Crystal; Symmetry; Method; Remark; Result
B2 MgLa; Pm-3m; AM05; -; "unit-cell volume 60.07 Å³; number of atoms in the cell 2; volume per atom 30.03 Å³"
MnAl2Ge; P63/mmc; PET-OMat-S (machine-learned potential); -; "unit-cell volume (8 atoms) 117.0 Å³; volume per atom 14.62 Å³"
lithium gallium disulfide; Pmmm; PBEsol; -; "unit-cell volume 86.08 Å³; number of atoms in the cell 4"
AgGaSn2O6; R3; SevenNet-0 (machine-learned potential); -; unit-cell volume (hexagonal axes, Z = 3) 369.6 Å³
lithium scandium oxide; I41/amd; rev-vdW-DF2; -; "unit-cell volume (16 atoms) 162.2 Å³; volume per atom 10.14 Å³"
FePd3Cu; Cmcm; HISS; doubtful: it relaxed to a cell whose proportions differ from the given one's by over 8%; unit-cell volume (Z = 4) 286.6 Å³
BaTiBi3; P63/mmc; PET-OMAD-S (machine-learned potential); -; "unit-cell volume 301.5 Å³; number of formula units Z 2; volume per atom 30.15 Å³"
Ba2AgPO6; I4/m; HISS; -; unit-cell volume (20 atoms) 251.4 Å³
Zr7Ta8CuC16; P-1; r2SCAN; -; "unit-cell volume 380.8 Å³; number of atoms in the cell 32"
TlTiPSe5; C2/m; AM05; -; "unit-cell volume 921.9 Å³; number of formula units Z 4; volume per atom 28.81 Å³"
Cd5S3SeTe; Imm2; PBEsol; -; "unit-cell volume 542.0 Å³; number of formula units Z 2"
dipotassium pentaselenide; C2/m; B1WC; -; "unit-cell volume 390.2 Å³; number of formula units Z 2"
TiTaO4; P-4m2; PET-OMat-S (machine-learned potential); -; "unit-cell volume 62.42 Å³; number of atoms in the cell 6"
LuNi2 Laves phase; -; PBE; -; unit-cell volume (24 atoms) 355.4 Å³
ScMnCo2; P4/mmm; r2SCAN; -; unit-cell volume (Z = 1) 53.40 Å³
Sc5Ir2Ga5; Immm; r2SCAN; -; "unit-cell volume 432.7 Å³; number of formula units Z 2; volume per atom 18.03 Å³"